Calculations on BPd₂ (space group #58) ((100) biaxial strain, ε = -1.2%) with PET-MAD-S 1.6 (machine-learned potential) (remark: without LO-TO splitting) yield a highest Γ-point phonon frequency of 576 1/cm.

Calculations on As₂O₈ScY (space group #119) with r2SCAN meta-GGA (remark: signs depend on the cell's orientation) yield an ionic contribution to the electro-optic coefficient r13 of 1.33 pm/V and an ionic contribution to the electro-optic coefficient r51 of 1.19 pm/V.

Calculations on AsCoTe (space group #31) with r²SCAN-L yield a N(E) within ~0.2 eV of E_F of 0.245 states/eV per atom.

Calculations on amorphous Si66B25Li9 oxide with r²SCAN+rVV10 (remark: a learned potential made the glass; the cells have voids) yield a longitudinal sound velocity of 5.27 km s⁻¹ and a transverse sound speed c_T of 3.16 km s⁻¹.

Calculations on CdHg4Se5 (space group I-4) (-3% biaxial strain in the (001) plane) with r2SCAN meta-GGA yield a theoretical band gap of 0.00 eV.

Calculations on AlSe₃Si (space group #162) (T = 300 K) with r²SCAN+rVV10 yield a phonon frequency below which 50% of the heat is carried for a grain size of 100 nm of 66 1/cm and a phonon frequency below which 90% of the heat is carried for a grain size of 100 nm of 123 1/cm.

Calculations on Er₂O₂S (erbium oxysulfide) (space group #164) (T = 600 K) with r2SCAN meta-GGA yield a κ_L along a in a single 100 nm grain of 6.0 W/m-K, an intragranular κ_lat along the b axis (grain size 100 nm) of 6.0 W/m-K and a grain-interior phonon thermal conductivity parallel to c at 100 nm grain size of 3.0 W/m-K.

With r²SCAN+rVV10, we obtain for the AgAlS₂(110) [I4̄2d]/BaTe₂(101) [I4/mcm] interface an interfacial work of separation of 0.62 J/m2, a shortest interatomic distance across the interface of 2.60 Å and an interface dipole of 1.20 eV.

Calculations on Sr₃Sb₂ (tristrontium diantimonide) (space group #164) with r²SCAN+rVV10 yield a K_0 of 32 GPa.

With r2SCAN meta-GGA, we obtain for the PZr₃ (001) surface (space group #86) a work function Φ of 3.75 eV.

With r2SCAN meta-GGA, we obtain for Co₁₆Ge₈MoTi₇ (space group #225) a G-modulus of 97 GPa and a tensile modulus of 251 GPa.

Calculations on Co3Mn5O16 (space group Cm) with r²SCAN+U yield a paramagnetic Curie temperature θ_p of -43 K.

Calculations on the Sr₂ZnN₂(110) [I4/mmm]/KLaTe₂(101̄4) [R3̄m] interface with r²SCAN+rVV10 yield an interfacial work of separation of 0.81 J/m2, a shortest interatomic distance across the interface of 2.44 Å and an interface dipole of -1.44 eV.

With r2SCAN meta-GGA, we obtain for CaMnSi (space group P4/nmm) an n-type DOS effective mass of 0.78 m_0, an electron effective density of states (Nc) at 300 K of 1.7e+19 cm^-3, an energy of the next same-spin conduction band above the lowest conduction band of 0.00 eV, a m_h* of 0.37 m_0, a m*_DOS,h of 1.3 m_0 and a valence band effective density of states N_v at 300 K of 3.7e+19 cm^-3.

Calculations on Cu₃Dy₃Sb₄ (space group #220) with r2SCAN meta-GGA yield a C11 of 160 GPa, a C12 of 46.5 GPa and a C44 of 55.7 GPa.

Calculations on CuNb₃Se₆ (space group #193) with r2SCAN meta-GGA yield a N(E_F) of 0.65 per eV per atom.